ordered Hg<sub>0.5</sub>Zn<sub>0.5</sub>Cl<sub>2</sub> (P-42c, no. 112); r2SCAN; clamped-ion permittivity ε<sub>∞</sub> computed with the r2SCAN functional 3.30
BaTi(AsO4)2 (C2/m); r2SCAN; computed Kane energy E<sub>P</sub> of the lowest direct interband transition 0.00 eV